First-principles data

Pb4GeTe5 (R-3m) by r²SCAN+rVV10 → unit cell volume (hexagonal axes, Z = 3) 975.6 Å³
CaTi2O5 (C2) by r²SCAN → unit cell volume 568.9 Å³, number of formula units Z 6
K4H3F (Pm-3m) by r²SCAN → unit cell volume 169.7 Å³, number of formula units Z 1
Hf2AlLiO6 (Pmm2) by r²SCAN → unit cell volume 125.1 Å³, number of atoms in the cell 10, volume per atom 12.51 Å³